formula; space group; functional; remark; result
CdBr2 (0001) [4H polytype] with a CaF2 (111) overlayer; -; r2SCAN+rVV10; -; "ideal work of separation 0.272 J/m²; minimum atom–atom distance between film and substrate 3.29 Å; interfacial dipole energy 0.300 eV"
SrZnO2; #166; r2SCAN+D3(BJ); doubtful: it includes the strain energy of another functional's geometry; formation enthalpy -2.2 eV atom⁻¹
Ce2UP3; #164; r2SCAN+rVV10; -; formation enthalpy -1.6 eV atom⁻¹
CaLaRhPd; Amm2; r2SCAN meta-GGA; -; "n(Pd 4d) per atom summed over filled states 9.5; barycentre of the filled part of the Pd 4d band referenced to the Fermi energy -2.87 eV"